DFT results

r2SCAN meta-GGA gives Sr$_5$Au$_3$ (I4/mcm) a V/N of 33.3 Å^3/atom.